DFT results

crystal & space group & theory & remark & result \\
\hline
BaNi2F6 & Fm-3m & r2SCAN+U & - & conventional cell volume (36 atoms) 513.4 Å³ \\
RuPt$_3$Cu$_2$Al$_6$ & I4mm & PET-MAD-S 1.6 (machine-learned potential) & - & cell volume V (Z = 2) 330.6 Å³ \\
In$_2$CuSn & P3m1 & SevenNet-l3i5 (machine-learned potential) & doubtful: it relaxed to a cell whose proportions differ from the given one's by over 8% & conventional cell volume 94.65 Å³; number of formula units Z 1; volume per atom 23.66 Å³ \\
La$_2$Sb$_4$O$_8$BrCl & I4/mmm & SevenNet-0+D3(BJ) (machine-learned potential) & - & cell volume (32 atoms) 535.4 Å³ \\
HfTe$_2$ & P$\bar{3}$m1 & LDA & - & volume of the conventional unit cell (3 atoms) 83.08 Å³ \\
TaCo2Al & P4/mmm & AM05 & - & conventional cell volume 49.90 Å³; number of atoms in the cell 4 \\
MnNi$_2$ & I4$_1$/amd & MEAM (force field) & - & unit cell volume 274.2 Å³; number of atoms in the cell 24 \\
Zr2Sn & P4/nmm & PBEsol & - & unit-cell volume (Z = 2) 133.3 Å³; volume per atom 22.22 Å³ \\
Ga$_3$Al$_2$AsNP$_3$ & C222$_1$ & PBEsol & - & unit cell volume 732.9 Å³; number of formula units Z 4; volume per atom 18.32 Å³ \\
Nb2Ag & P4/nmm & MACE-MPA-0 (machine-learned potential) & - & unit-cell volume (6 atoms) 109.6 Å³ \\
InSnVBr6 & P312 & r2SCAN+U+rVV10 & - & volume of the conventional unit cell (Z = 1) 290.8 Å³; volume per atom 32.31 Å³ \\
CaInP & P4/nmm & r2SCAN+rVV10 & - & volume of the unit cell 152.2 Å³; number of atoms in the cell 6 \\
GaAlN$_2$ & R$\bar{3}$m & r2SCAN & - & unit-cell volume (hexagonal axes, 24 atoms) 211.7 Å³ \\
ZrSn$_2$S$_2$Se$_4$ & C2/m & rVV10 & - & volume of the conventional unit cell (Z = 2) 465.0 Å³; volume per atom 25.84 Å³ \\
MgTc & P4/nmm & r2SCAN+rVV10 & - & unit cell volume 66.32 Å³; number of formula units Z 2; volume per atom 16.58 Å³ \\
KTcCuH$_9$ & Amm2 & PBE & - & cell volume 274.6 Å³; number of formula units Z 2 \\
ZrTiTe$_6$ & P$\bar{1}$ & rVV10 & - & unit-cell volume 472.5 Å³; number of atoms in the cell 16 \\
ZnAlPS & R3m & PET-MAD-S 1.6 (machine-learned potential) & - & volume of the unit cell (hexagonal axes) 240.3 Å³; number of atoms in the cell 12; volume per atom 20.03 Å³ \\
InAl$_3$As$_2$Sb$_2$ & Cm & r2SCAN & - & volume of the unit cell 437.7 Å³; number of atoms in the cell 16 \\
CrFe$_2$Si & I4/mmm & MACE-MPA-0 (machine-learned potential) & doubtful & unit cell volume 86.24 Å³; number of formula units Z 2 \\
Ti$_2$MoAl & P4/mmm & SCAN+rVV10 & - & conventional cell volume (4 atoms) 63.76 Å³ \\
Hf$_2$ZnC & P6$_3$/mmc & PBEsol & - & volume of the unit cell (Z = 2) 127.6 Å³; volume per atom 15.95 Å³ \\
TaVO$_5$ & I4mm & PET-OMat-S+D3(BJ) (machine-learned potential) & - & volume of the unit cell 243.8 Å³; number of atoms in the cell 14; volume per atom 17.41 Å³ \\
Ti2TaGe2Si4 & C222 & revTPSS & - & unit cell volume 257.9 Å³; number of atoms in the cell 18 \\